Task: estimate the DFT-HSE06 result for a Ge_Ga-H_i pair in monoclinic Ga2O3.
Answer: charge-state transition level (+2/0) referenced to the VBM 3.76 eV and charge-state transition level (+2/0) under the CBM 0.42 eV

Task: estimate the r2SCAN+rVV10 and HSE06 result for Pt3MnO8 [R-3m].
Answer: vibrational frequency with the highest IR intensity 493 cm-1, highest infrared intensity among the vibrational modes 5094 km/mol, infrared intensity sum 7792 km/mol and max. polar LO freq. 667 cm-1